First-principles data

With r2SCAN+rVV10 with HSE06 band edges, we obtain for a Sr₂TiO₄ (001) [I4/mmm]/SrAgP (101̄0) [P6₃/mmc] heterostructure a hole barrier from the film into the substrate of -2.40 eV and an electron barrier from the substrate into the film of 0.19 eV.
Calculations on Ru on the Al site in Al₂Ru₃Si₃ [P1̄] (Wyck. 2i, x/a = 0.05, y/b = 0.64, z/c = 0.27) with r2SCAN with HSE06 band edges yield a zero-phonon line energy E_ZPL for capture of an electron by the defect with charge -1 of 0.43 eV, a structural relaxation energy after a defect of charge -1 captures an electron of 0.27 eV, an average phonon energy ⟨ħω⟩ for electron trapping at a defect of charge -1 of 21 meV and a classical nonradiative multiphonon (NMP) barrier for electron capture in charge state -1 of 0.02 eV.
Calculations on Co₄P₄SeS₃ [R3] (biaxial ε_∥ = +2.4%, (101̄0) plane) with r2SCAN meta-GGA (remark: without LO-TO splitting) yield a top zone-centre optical mode of 468 cm⁻¹.
With r2SCAN meta-GGA, we obtain for Na4Sn2Se3STe2 [P1] a lowest zone-centre optic mode frequency (negative when imaginary) of 27.16 cm⁻¹, an orientationally averaged electronic relative permittivity ε_r,∞ of 4.488 and an orientationally averaged refractive index in the long-wavelength limit of 2.118.
With r2SCAN+rVV10, we obtain for a Nb₂B₃ (010) [Cmcm]/MgF₂ (110) [P4₂/mnm] junction (remark: this method failed a lab check: work of separation) a W_sep of 1.06 J/m2.
Calculations on Pd₂LiO₄ [Imma] with r2SCAN shifted to the HSE06 gap yield a computed onset–gap separation (E_onset − E_gap) of 0.31 eV, a photon energy at which the direct absorption coefficient reaches 10 μm⁻¹ of 2.55 eV, an absorption coefficient at 589 nm from direct transitions of 0.00 per μm and an ideal solar cell efficiency for a 0.5 μm thick absorber with direct absorption only of 13.3 %.
Calculations on p-type transport in ordered In₀.₈₇₅Al₀.₁₂₅As [F4̄3m] with HSE06+SOC yield a maximum S²σ/τ at room temperature for abs(S) ≥ 100 μV/K of 6.0 ×10¹⁰ W/(m K² s) and a maximum S²σ/τ at 600 K for abs(S) ≥ 100 μV/K of 24 ×10¹⁰ W/(m K² s).
With r2SCAN meta-GGA, we obtain for Ca3Cu4Zn2 [C2/m] (remark: metallic, and in good metals electrons carry most of the heat) a B/G ratio of 2.67, a speed of longitudinal sound waves of 4.28 km s⁻¹, a transverse elastic wave velocity v_t of 2.14 km s⁻¹, a mean sound velocity v_m of 2.40 km s⁻¹, a Debye temperature θ_D of 265 K and a κ_L,min of 0.65 W m⁻¹ K⁻¹.